First-principles data

compound  symmetry  case  functional  remark  result
K3Ba2US6  C2/m  at 300 K  r2SCAN+rVV10  -  lattice thermal conductivity within one 100 nm grain (a) 1.4 W/(m K); lattice thermal conductivity within one 100 nm grain (b) 1.3 W/(m K); lattice thermal conductivity within one 100 nm grain (c) 0.89 W/(m K)
RbY(SeO3)Cl2  P-1  conduction electrons  r2SCAN + spin-orbit coupling  The electrons are so heavy that they may hop rather than move in bands, which the calculation assumes  Seebeck coefficient at 300 K (doping 1e+18 per cm³) -749 μV/K; Seebeck coefficient at 300 K (doping 1e+19 per cm³) -550 μV/K; Seebeck coefficient at 300 K (doping 1e+20 per cm³) -352 μV/K; Seebeck coefficient at 300 K (doping 1e+21 per cm³) -158 μV/K
melilite-type Ca2CoSi2O7  -  transition: Néel  HSE06 fit to orders  -  mean-field Néel temperature by the fit to orders in HSE06 11 K; Curie-Weiss temperature by the fit to orders in HSE06 -11 K; magnon bandwidth by the fit to orders in HSE06 2 meV; magnon speed by the fit to orders in HSE06 1.1 km/s
HfNiZn2  Cmcm  -  r²SCAN  -  field gradient Vzz (Hf) 13.2 ×10²¹ V/m²; field gradient's asymmetry (Hf) 0.41; quadrupole coupling size (Hf) 1079 MHz; highest NQR line (Hf) 227 MHz; field gradient Vzz (Ni) 3.19 ×10²¹ V/m²; field gradient's asymmetry (Ni) 0.34
BaCrP2O7  P-1  -  HSE06  -  calculated least direct gap 4.73 eV
Ta5Ni4P4(100) surface  I4/m  outermost layer a half layer of Ta, subsurface P  r²SCAN  -  tensile surface stress averaged over directions 2.2 N/m
ordered In0.75Ga0.25N  Cm  conduction electrons  r2SCAN + spin-orbit coupling  The undoped crystal's own electrons and holes change the coefficient by 10 μV/K or more up to 10¹⁸ per cm³ at 600 K and up to 10¹⁸ at 900 K, and the second set's often at heavier doping and lower temperature too. Those values hang on the gap, and on giving electrons and holes the same relaxation time. r2SCAN usually makes a gap too narrow. HSE06 gives these bands a gap of 1.02 eV  Seebeck coefficient at 600 K (doping 1e+18 per cm³) -210 μV/K; Seebeck coefficient at 600 K (doping 1e+19 per cm³) -95 μV/K
Zr2CO2  P2_1/m  -  r2SCAN+rVV10  -  density 6.17 g/cm³; energy above competing phases 49 meV/atom; cohesive energy 7.72 eV/atom; states at Fermi level 0.05 per eV per atom
La2MgO2Se2  P-4m2  at 600 K  r²SCAN  -  lattice thermal conductivity within one 100 nm grain (a) 3.7 W/(m K); lattice thermal conductivity within one 100 nm grain (b) 3.7 W/(m K); lattice thermal conductivity within one 100 nm grain (c) 0.87 W/(m K)
Na3NdTm2Te6  C2/m  -  r2SCAN+rVV10 shifted to the HSE06 gap  4f levels left out  calculated onset above band gap 1.05 eV; onset of direct absorption at 10 per μm 2.93 eV; direct absorption at 589 nm 0.00 per μm; efficiency of an ideal solar cell 0.5 μm thick by direct absorption 4.6 %
C7H2Ag2O6  C2/c  conduction electrons  r2SCAN + spin-orbit coupling  The electrons are so heavy that they may hop rather than move in bands, which the calculation assumes  Seebeck coefficient at 900 K (doping 1e+18 per cm³) -827 μV/K; Seebeck coefficient at 900 K (doping 1e+19 per cm³) -629 μV/K; Seebeck coefficient at 900 K (doping 1e+20 per cm³) -430 μV/K; Seebeck coefficient at 900 K (doping 1e+21 per cm³) -229 μV/K
ZnTi4N3(170) surface  Cmcm  -  r²SCAN  -  surface energy 1.8 J/m²
chromium (Cr)  Im-3m  -  r2SCAN+rVV10  -  density of states within about 0.4 eV of the Fermi level 0.689 states/eV per atom
ScZrFe4  F-43m  -  r2SCAN+DMFT at 600 K with a fixed double counting, paramagnetic  -  paramagnet's gap by DMFT 0.0 eV; largest instantaneous local moment along one axis by DMFT 1.98 μB; paramagnet's largest lasting local moment along one axis by DMFT 0.86 μB
Y4GeTe4  C2/m  Zr at the Y position (Zr_Y), site 4i at 0.41 0 0.09, in the growth that favours it most  r2SCAN+rVV10 with HSE06 band edges  -  formation energy with Fermi level at valence band top (charge +1) 0.55 eV; formation energy with Fermi level at valence band top (charge 0) 0.72 eV
Fe(SeO4)F  P-1  -  r2SCAN+U  -  bulk over shear modulus 1.66; longitudinal sound speed 4.87 km/s; transverse sound speed 2.82 km/s; mean sound speed 3.13 km/s; Debye temperature 393 K; minimum lattice thermal conductivity 1.0 W/(m K)